Nb7Fe6B8 (P6/m) by r²SCAN => mean atoms-in-molecules (AIM) charge on Nb 1.29 e, mean atoms-in-molecules (AIM) charge on Fe -0.21 e, mean atoms-in-molecules (AIM) charge on B -0.97 e
GaRuSrZn2 (No. 123) by r²SCAN => atomic volume 22.0 Å^3/atom
Ag2Au2SbSn (No. 99) by PBEsol => atomic volume 19.9 Å^3/atom
F6Hg2U (No. 162) by r2SCAN+rVV10 => U-site μ_spin magnitude (incl. SOC) 0.80 μB, net spin magnetisation including spin-orbit coupling 0.94 μB per formula unit